Computed values

formula	symmetry	system	functional	result
digallium pentatelluride (Ga2Te5)	I4/m	(100) surface, Te termination above Te and Ga2Te	r2SCAN+rVV10	outward relaxation of surface Te atoms relative to the slab center -0.09 Å
In	I4/mmm	(110) surface, ending in half a plane of In over In	DFT-r2SCAN	outward relaxation of surface In atoms relative to the slab center -0.36 Å